Calculated properties

Ga$_{6}$Ca$_{5}$O$_{14}$ in No. 36
functional: r2SCAN shifted to the HSE06 gap
direct absorption edge (α = 1 μm⁻¹): 4.94 eV
computed optical absorption onset relative to E$_{g}$: 0.03 eV
direct absorption edge (α = 10 μm⁻¹): 5.77 eV
direct optical absorption coefficient α at λ = 589 nm: 0.00 per μm
limiting efficiency of a 0.5-micrometre-thick solar cell based on the direct absorption spectrum: 0.0 %

CoFeB in No. 69
functional: PBEsol
modulus of rigidity (G): 138 GPa
Young's modulus of elasticity: 357 GPa

Sc$_{4}$TeSe$_{3}$ in No. 47
functional: r2SCAN
modulus of rigidity (G): 41.0 GPa
Young's modulus of elasticity: 105 GPa
Poisson ratio: 0.28
D$_{calc}$: 5.21 g/cm3
bulk modulus: 80.5 GPa
universal elastic anisotropy index: 1.9

Bi$_{14}$O$_{36}$Se$_{5}$ in No. 5, substitutional Pb impurity at the Bi site (Pb$_\text{Bi}$), site 4c at 0.24 0 0.82
functional: r2SCAN with HSE06 band edges
remark: further charges may be stable
number of unpaired electrons in the +2 charge state: 1
number of unpaired electrons in the -1 charge state: 0.00

Ga$_{3}$YN$_{4}$ in No. 8
functional: r2SCAN
formation energy: -0.76 eV per atom

β-TeO2 in Pbca, holes
functional: HSE06 + SOC
Seebeck coefficient α for a doping density of 1e+18/cm³ at 900 K: 649 μV/K
Seebeck coefficient α for a doping density of 1e+19/cm³ at 900 K: 452 μV/K
Seebeck coefficient α for a doping density of 1e+20/cm³ at 900 K: 258 μV/K
Seebeck coefficient α for a doping density of 1e+21/cm³ at 900 K: 94 μV/K

Y electrode on a-Al$_{2}$O$_{3}$
functional: r2SCAN with HSE06 band edges
remark: a learned potential made the glass; doubtful
E$_{F}$ − E$_{v}$ at the interface: 4.894 eV

Mo$_{2}$Ti in No. 164, (10$\bar{1}$1) surface plane, 8.9 Å film
functional: r2SCAN
mean NN distance: 2.605 Å
height difference between the highest and lowest nuclei in the film: 7.607 Å
minimum distance between any two atoms: 2.477 Å

SnPdY in No. 189
functional: r2SCAN
imaginary dielectric function ε$_{2}$ (interband only) at 3 eV: 17
imaginary dielectric function ε$_{2}$ (interband only) at 5 eV: 7.2

Fr2AgCl4 in P4/mmm
functional: r2SCAN+rVV10
energy above hull (E$_{hull}$): 81 meV atom⁻¹
D$_{calc}$: 4.20 g/cm3
E$_{form}$ (SOC): -1.554 eV per atom

NdLa$_{2}$Tl$_{3}$Se$_{6}$ in No. 12
functional: r2SCAN+rVV10
per-atom electron population of the occupied Nd(5d) states: 1.8
per-atom electron population of the occupied Se(4p) states: 4.6
selenium 4p band centre (filled states only, valence band top at zero): -2.21 eV

Y6AgTe3Se2 in C2/m
functional: r2SCAN+rVV10
Drude plasma energy ħΩ_p: 2.40 eV
v$_{F}$,rms: 3.78 ×10⁵ m/s
ρ$_{0λ}$ product: 34.8 ×10⁻¹⁶ Ω m²
ω$_{p}$,min: 2.31 eV
largest principal plasma frequency: 2.46 eV
ρλ product along the best axis: 33.0 ×10⁻¹⁶ Ω m²

MgO in Fm-3m, Na on Mg's site next to Na on Mg's site
functional: HSE06
E$_{bind}$ for Na$_\text{Mg}^{0}$ + Na$_\text{Mg}^{0}$ ⇌ (Na$_\text{Mg}$-Na$_\text{Mg}$)$^{0}$ (positive = bound): 0.59 eV
E$_{bind}$ for Na$_\text{Mg}^{-}$ + Na$_\text{Mg}^{0}$ ⇌ (Na$_\text{Mg}$-Na$_\text{Mg}$)$^{-}$ (positive = bound): 0.31 eV
E$_{bind}$ for Na$_\text{Mg}^{-}$ + Na$_\text{Mg}^{-}$ ⇌ (Na$_\text{Mg}$-Na$_\text{Mg}$)$^{2-}$ (positive = bound): -0.41 eV

Nb4ZrB6 in Cmmm
functional: r2SCAN
formation energy: -0.89 eV per atom

ZnTi$_{6}$As$_{2}$ in No. 189
functional: r2SCAN
elastic modulus c$_{11}$: 254 GPa
elastic modulus c$_{12}$: 95.0 GPa
elastic modulus c$_{13}$: 96.1 GPa
elastic modulus c$_{33}$: 188 GPa
elastic modulus c$_{44}$: 91.6 GPa

CaAl5P3 in P21/m
functional: r2SCAN
average volume per atom: 20.4 A^3/atom